First-principles data

Ge2MnSe4 (C2/m), spins up-up-down by rev-vdW-DF2 (remark: doubtful) => E − E(FM start) 4.470 meV per Mn atom